Simulation summary

compound  space group  system  theory  longest center-to-vertex distance in the O coordination polyhedron [Å]  ΔV/V [%]
InNbP2O8  C2/m  at 9 GPa  DFT-HSE06  1.548  -22.47